At the r2SCAN+rVV10 with HSE06 band edges level, Nb on W's site in 3R-WSe2 (space group R3m) shows a trap level Et − Ev (0/−1) of 0.09 eV and a trap depth Ec − Et (0/−1) of 1.45 eV.

According to r2SCAN+rVV10 with HSE06 band edges, Co(Cu) in CdCu2GeTeSe3 (space group No. 8) (remark: further charges may be stable) has a trap level Et − Ev (+1/0) of 0.55 eV and a trap depth Ec − Et (+1/0) of 0.25 eV.

At the PBE0 level, O on N's site in Si2N2O (space group Cmc21) shows a trap level Et − Ev (+1/−1) of 4.95 eV.

At the HSE level, the (Sr(La) + Sr(La)) complex in A-type La2O3 (remark: the host may rearrange around Sr_La–Sr_La(+1); a lower state of Sr_La–Sr_La(+1) may be missing; the host may rearrange around Sr_La–Sr_La(0)) shows a trap level Et − Ev (+1/0) of 0.54 eV and a trap depth Ec − Et (+1/0) of 4.76 eV.

According to DD-RSH-CAM, V(Te) in SbAs3Te6 (space group No. 11) (Wyckoff position 2e at (0.57, 0.25, 0.9)) (remark: further charges may be stable) has a trap level Et − Ev (+2/0) of 0.48 eV and a trap depth Ec − Et (+2/0) of 0.07 eV.

At the HSE level, H(i) in HfCaS3 (space group No. 62) shows a trap level Et − Ev (+1/−1) of 2.06 eV and a trap depth Ec − Et (+1/−1) of 0.28 eV.

According to r2SCAN with HSE06 band edges, F(O) in BaMg3C4O12 (space group No. 155) (Wyckoff position 9e at (0.87, 0, 0.5)) has a trap level Et − Ev (+1/0) of 3.49 eV, a trap depth Ec − Et (+1/0) of 3.32 eV, a trap level Et − Ev (0/−1) of 4.14 eV and a trap depth Ec − Et (0/−1) of 2.68 eV.

At the HSE level, Zn(Se) in BeZn3Se4 (space group No. 215) shows a trap level Et − Ev (−1/−2) of 2.93 eV and a trap depth Ec − Et (−1/−2) of 0.06 eV.

According to r²SCAN, Ca(Al) in alpha-Al2O3 (space group No. 167) has a trap level Et − Ev (+2/+1) of -0.27 eV, a trap level Et − Ev (+1/0) of 0.08 eV and a trap level Et − Ev (0/−1) of 0.43 eV.

At the HSE level, V(Ca) in CaSrO2 (space group No. 141) shows a trap level Et − Ev (−1/−2) of 0.83 eV and a trap depth Ec − Et (−1/−2) of 4.18 eV.

According to r2SCAN with HSE06 band edges, O(N) in GaCa6N5 (space group No. 193) (4d site at (1/3, 2/3, 0)) has a trap level Et − Ev (+1/0) of 1.60 eV and a trap depth Ec − Et (+1/0) of 0.03 eV.

At the r2SCAN with HSE06 band edges level, Mn(Ge) in AlTlGeS3 (space group No. 11) (remark: further charges may be stable) shows a trap level Et − Ev (0/−2) of 0.76 eV and a trap depth Ec − Et (0/−2) of 0.35 eV.

According to HSE, the (V(O) + Al(Si)) complex in ZrSiO4 (space group No. 141) has a trap level Et − Ev (−1/−2) of 6.26 eV and a trap depth Ec − Et (−1/−2) of 0.19 eV.

According to PBE0, N on O's site next to a vacancy of O in α-quartz GeO2 (space group P3121) (remark: N_O–v_O(+1) has rearranged away from the named sites; N_O–v_O(0) has rearranged away from the named sites) has a trap level Et − Ev (+1/0) of 3.79 eV.

According to HSE, Sb(Sn) in SnCd2SiP4 (space group No. 82) has a trap level Et − Ev (+1/0) of 1.57 eV, a trap depth Ec − Et (+1/0) of 0.38 eV, a trap level Et − Ev (0/−1) of 1.79 eV and a trap depth Ec − Et (0/−1) of 0.16 eV.

At the r2SCAN with HSE06 band edges level, O(i) in AlGaO3 (space group No. 33) (remark: further charges may be stable) shows a trap level Et − Ev (0/−2) of 3.42 eV and a trap depth Ec − Et (0/−2) of 1.86 eV.

At the r2SCAN with HSE06 band edges level, H(i) in krieselite (Al2GeO4F2) shows a trap level Et − Ev (+1/−1) of 4.92 eV and a trap depth Ec − Et (+1/−1) of 1.55 eV.

According to HSE, Li(Cd) in SnCdAg2Se2S2 (space group No. 42) has a trap level Et − Ev (0/−1) of 0.05 eV and a trap depth Ec − Et (0/−1) of 0.86 eV.

According to r2SCAN+rVV10 with HSE06 band edges, In(i) in AlIn3Sb4 (space group No. 121) (remark: further charges may be stable) has a trap level Et − Ev (+1/0) of 0.83 eV and a trap depth Ec − Et (+1/0) of 0.00 eV.

At the HSE level, H(i) in GaInAs2 (space group No. 122) shows a trap level Et − Ev (+1/0) of 0.86 eV and a trap depth Ec − Et (+1/0) of 0.00 eV.

According to HSE, F(O) in Y2CaO4 (space group No. 63) (4c (0, 0.47, 0.25)) (remark: further charges may be stable) has a trap level Et − Ev (+1/0) of 4.70 eV and a trap depth Ec − Et (+1/0) of 0.02 eV.

According to HSE, Si(Ga) in α-Ga4GeO8 (crystallographic site 4i, (x, y, z) = (0.46, 0, 0.28)) has a trap level Et − Ev (+1/0) of 4.24 eV and a trap depth Ec − Et (+1/0) of 0.04 eV.

At the HSE level, V(Mg) in Cd4MgTe5 (space group No. 119) (remark: further charges may be stable) shows a trap level Et − Ev (+2/0) of 0.32 eV, a trap depth Ec − Et (+2/0) of 1.54 eV, a trap level Et − Ev (0/−2) of 0.63 eV and a trap depth Ec − Et (0/−2) of 1.23 eV.

According to r2SCAN with HSE06 band edges, Nd(i) in NdOCl (space group No. 129) (remark: 4f levels left out) has a trap level Et − Ev (0/−1) of 5.31 eV, a trap depth Ec − Et (0/−1) of 0.75 eV, a trap level Et − Ev (−1/−2) of 5.68 eV and a trap depth Ec − Et (−1/−2) of 0.39 eV.